Computed values

Within DFT-r2SCAN, magnesium manganese scandium sulfide (Mg2Mn3ScS8) (space group C2/m) is found to have a states at the Fermi level per eV per atom of its element (Mn 3d) of 0.29, a states at the Fermi level per eV per atom of its element (Sc 3d) of 0.055 and a states at the Fermi level per eV per atom of its element (S 3p) of 0.19.
Hf3Fe7Co2 intermetallic (space group R-3m) was studied in DFT-r2SCAN, where its magnetisation equals 1.21 T and its spin polarisation at Fermi level equals -39 %.
barium arsenide (Ba4As) (space group Fdd2) was studied in r2SCAN+rVV10, where its log moment slope with log volume equals -0.65 and its hydrostatic bulk modulus equals 11.8 GPa.
YNiPtB2C (space group Cmme) (SL with (m, n) = (1, 1)) was studied in HISS+SOC, where its density of states within about 0.4 eV of the Fermi level equals 0.285 states/eV per atom.